According to optB88-vdW, RuSi (Cmcm) has a cell volume V of 120.0 Å³, a number of atoms in the cell of 8 and a volume per atom of 15.00 Å³.